Formula, Space group, Theory, Remark, Result
BiTeCl (bismuth tellurium chloride), P63mc, r2SCAN and r2SCAN+rVV10, signs depend on the cell's orientation, electronic contribution to the Pockels coefficient r51 -0.08 pm/V; electronic contribution to the Pockels coefficient r33 -3.29 pm/V; electronic contribution to the Pockels coefficient r13 -0.04 pm/V
AgCd2AlTe4, I-42m, r2SCAN and r2SCAN+rVV10, signs depend on the cell's orientation, electronic contribution to the Pockels coefficient r41 3.98 pm/V; electronic contribution to the Pockels coefficient r63 3.94 pm/V
Ag5BiF8, I-4m2, r2SCAN meta-GGA, signs depend on the cell's orientation, electronic contribution to the Pockels coefficient r51 0.53 pm/V; electronic contribution to the Pockels coefficient r13 0.56 pm/V
B2CS, I-42d, r2SCAN meta-GGA, signs depend on the cell's orientation, electronic contribution to the Pockels coefficient r63 0.44 pm/V; electronic contribution to the Pockels coefficient r41 0.48 pm/V
BiTaO4 (bismuth orthotantalate), Pnc2, r2SCAN meta-GGA, signs depend on the cell's orientation, electronic contribution to the Pockels coefficient r51 0.60 pm/V; electronic contribution to the Pockels coefficient r33 0.29 pm/V; electronic contribution to the Pockels coefficient r23 0.16 pm/V; electronic contribution to the Pockels coefficient r13 0.48 pm/V; electronic contribution to the Pockels coefficient r42 0.18 pm/V
ScAlTe3, Ama2, r2SCAN and r2SCAN+rVV10, signs depend on the cell's orientation, electronic contribution to the Pockels coefficient r33 1.58 pm/V; electronic contribution to the Pockels coefficient r23 0.01 pm/V; electronic contribution to the Pockels coefficient r51 -0.93 pm/V; electronic contribution to the Pockels coefficient r42 0.01 pm/V; electronic contribution to the Pockels coefficient r13 -0.92 pm/V
Ag3NbS4, P-43m, r2SCAN and r2SCAN+rVV10, signs depend on the cell's orientation, electronic contribution to the Pockels coefficient r41 0.56 pm/V
Na2ZnSi3O8, P21, r2SCAN meta-GGA, signs depend on the cell's orientation, electronic contribution to the Pockels coefficient r32 -0.10 pm/V; electronic contribution to the Pockels coefficient r12 -0.06 pm/V; electronic contribution to the Pockels coefficient r61 -0.05 pm/V; electronic contribution to the Pockels coefficient r22 0.01 pm/V; electronic contribution to the Pockels coefficient r52 -0.05 pm/V; electronic contribution to the Pockels coefficient r41 -0.05 pm/V
BaCa(BO3)F (barium calcium borate fluoride), Cm, r2SCAN meta-GGA, signs depend on the cell's orientation, electronic contribution to the Pockels coefficient r23 0.46 pm/V; electronic contribution to the Pockels coefficient r13 -0.46 pm/V; electronic contribution to the Pockels coefficient r51 -0.49 pm/V; electronic contribution to the Pockels coefficient r33 -0.02 pm/V; electronic contribution to the Pockels coefficient r31 0.07 pm/V; electronic contribution to the Pockels coefficient r62 0.07 pm/V
CdZnSi2As4, I-4, r2SCAN meta-GGA, signs depend on the cell's orientation, electronic contribution to the Pockels coefficient r63 -3.62 pm/V; electronic contribution to the Pockels coefficient r41 -3.58 pm/V; electronic contribution to the Pockels coefficient r51 0.09 pm/V; electronic contribution to the Pockels coefficient r13 0.09 pm/V
MoO2Br2, Cc, r2SCAN and r2SCAN+rVV10, signs depend on the cell's orientation, electronic contribution to the Pockels coefficient r33 0.76 pm/V; electronic contribution to the Pockels coefficient r31 0.55 pm/V; electronic contribution to the Pockels coefficient r53 0.51 pm/V; electronic contribution to the Pockels coefficient r13 0.98 pm/V; electronic contribution to the Pockels coefficient r42 -0.39 pm/V; electronic contribution to the Pockels coefficient r23 -0.44 pm/V
CaGa2Sb2O7, R32, r2SCAN meta-GGA, signs depend on the cell's orientation, electronic contribution to the Pockels coefficient r11 0.91 pm/V; electronic contribution to the Pockels coefficient r41 0.00 pm/V
InS (indium(II) sulfide), P-6m2, r2SCAN and r2SCAN+rVV10, signs depend on the cell's orientation, electronic contribution to the Pockels coefficient r22 2.55 pm/V
HfP2S6, Fdd2, r2SCAN and r2SCAN+rVV10, signs depend on the cell's orientation, electronic contribution to the Pockels coefficient r23 2.47 pm/V; electronic contribution to the Pockels coefficient r42 2.05 pm/V; electronic contribution to the Pockels coefficient r33 -0.83 pm/V; electronic contribution to the Pockels coefficient r13 0.00 pm/V; electronic contribution to the Pockels coefficient r51 0.00 pm/V
melilite-type Sr2ZnGe2OS6, -, r2SCAN meta-GGA, signs depend on the cell's orientation, electronic contribution to the Pockels coefficient r63 0.13 pm/V; electronic contribution to the Pockels coefficient r41 0.12 pm/V
Sr3CaHf4O12, Pm, r2SCAN meta-GGA, signs depend on the cell's orientation, electronic contribution to the Pockels coefficient r11 -0.12 pm/V; electronic contribution to the Pockels coefficient r62 0.06 pm/V; electronic contribution to the Pockels coefficient r42 -0.04 pm/V; electronic contribution to the Pockels coefficient r31 0.04 pm/V; electronic contribution to the Pockels coefficient r53 0.04 pm/V; electronic contribution to the Pockels coefficient r13 0.00 pm/V